Computed values

tetragonal AsMgRh in P4/nmm, No. 129 by r²SCAN → Drude plasma frequency 3.44 eV, square root of the mean-square Fermi velocity 4.01 ×10⁵ m/s, ρ·λ 18.1 ×10⁻¹⁶ Ω m², smallest principal plasma frequency 3.25 eV, largest principal value of ω_p 3.78 eV, resistivity scaling figure of merit ρλ for the best axis 13.7 ×10⁻¹⁶ Ω m²
RbRuS2 in C2/c, at 1.5 GPa by TM (remark: doubtful: the average over energy may be far from the value at the Fermi level itself, and can even change the other way) → DOS within ~0.2 eV of E_F 0.720 states/eV per atom
ε-Cu3Sn in Cmcm by r2SCAN+D4 → heat of formation 0.02 eV/atom [observed: Cu3Sn (phase not stated): formation enthalpy -8 kcal/mol, or -0.0867 eV/atom]
zinc-blende ClCu in F-43m, No. 216 by HSE06 → heat of formation -0.65 eV/atom [observed: formation enthalpy -137.2 kJ/mol (nantokite, 298 K)]